First-principles data

O9 Ta2 Te2 [P2<sub>1</sub>/c], O interstitial (O<sub>i</sub>)
functional: r2SCAN with HSE06 band edges
remark: further charges may be stable
zero-phonon energy for electron capture at a centre of charge +1: 2.67 eV
Franck–Condon shift for electron capture at charge +1: 1.79 eV
⟨ħω⟩ (e⁻ capture, initial q = +1): 62 meV

Rb<sub>2</sub>Pt(CN)<sub>4</sub> (rubidium tetracyanoplatinate(II)) [Imma], missing Pt atom (v<sub>Pt</sub>)
functional: r2SCAN with HSE06 band edges
ZPL energy for hole capture by the 0 charge state: 2.18 eV
classical barrier height E<sub>b</sub> for nonradiative h⁺ capture at q = 0: 0.00 eV

K<sub>2</sub>GeF<sub>6</sub> (potassium fluorogermanate) [P-3m1], missing F atom (v<sub>F</sub>)
functional: r2SCAN with HSE06 band edges
ZPL energy for hole capture by the 0 charge state: 5.66 eV
d<sub>FC</sub> (hole capture, initial charge state 0): 2.60 eV
avg. phonon energy (h⁺ capture at q = 0): 47 meV
HR factor S, lower limit (h⁺ capture, charge state 0): 55.0
classical barrier height E<sub>b</sub> for nonradiative h⁺ capture at q = 0: 0.90 eV
emission peak energy for radiative hole capture in charge state 0: 3.06 eV

h-BN [P63/mmc], interstitial Si
functional: r2SCAN+rVV10 with HSE06 band edges
zero-phonon energy for electron capture at a centre of charge +1: 2.97 eV
Franck–Condon shift for electron capture at charge +1: 1.45 eV
PL band maximum ħω_max for radiative capture of a CBM electron in charge state +1: 1.51 eV
luminescence band width at 300 K for capture of an electron by the defect with charge +1: 0.75 eV